Ba3Ga3Si2VO14 in P321 was studied in SevenNet-0 (machine-learned potential), where its volume of the unit cell (Z = 1) equals 329.9 Å³ and its volume per atom equals 14.34 Å³.
Sb3Se4 in R-3m was studied in vdW-DF, where its volume of the unit cell (hexagonal axes) equals 638.3 Å³ and its number of atoms in the cell equals 21.
Within DFT-r2SCAN, InGa5N4As2 in P1 is found to have a volume of the unit cell of 182.3 Å³, a number of atoms in the cell of 12 and a volume per atom of 15.19 Å³.
Within DFT (LDA), Na2PtH4 in I4/mmm is found to have a volume of the unit cell (Z = 2) of 168.7 Å³.
Within r2SCAN+rVV10, Ni2InSb3 in Imm2 is found to have a volume of the unit cell (156 atoms) of 3518 Å³ and a volume per atom of 22.55 Å³.
In3GaAl2Sb6 in P3m1 was studied in PET-OMAD-S (machine-learned potential), where its volume of the unit cell (12 atoms) equals 380.3 Å³ and its volume per atom equals 31.69 Å³.
Within DFT (LDA), GeBr4 in P-43m is found to have a volume of the unit cell of 154.8 Å³ and a number of atoms in the cell of 5.
Within DFT-r2SCAN, LaNiGe2 in R-3m is found to have a volume of the unit cell (hexagonal axes) of 234.0 Å³ and a number of atoms in the cell of 12.
Sc2GaN3 in P-3m1 was studied in DFT (LDA), where its volume of the unit cell equals 62.00 Å³, its number of atoms in the cell equals 6 and its volume per atom equals 10.33 Å³.
Within DFT-r2SCAN, AgCu3Pt2 in P3m1 is found to have a volume of the unit cell of 83.15 Å³ and a number of formula units Z of 1.
Mo4Ni3Al5B4 in Pmmm was studied in DFT-r2SCAN, where its volume of the unit cell (Z = 1) equals 183.5 Å³.
Within MACE-MPA-0 (machine-learned potential), Ta2Nb2CN3 in P3m1 is found to have a volume of the unit cell of 87.75 Å³ and a number of formula units Z of 1.
SrFeCoP2 in I-4m2 was studied in DFT-r2SCAN, where its volume of the unit cell equals 163.2 Å³ and its number of atoms in the cell equals 10.
Si5Ge6C in P3m1 was studied in DFT-PBEsol, where its volume of the unit cell (Z = 1) equals 239.1 Å³ and its volume per atom equals 19.93 Å³.
Within DFT-PBEsol, Mg2La3AlO8 in Amm2 is found to have a volume of the unit cell of 356.6 Å³ and a number of formula units Z of 2.
Within DFT-HSE06, Zr3TiO8 in Cm is found to have a volume of the unit cell of 336.6 Å³ and a number of atoms in the cell of 24.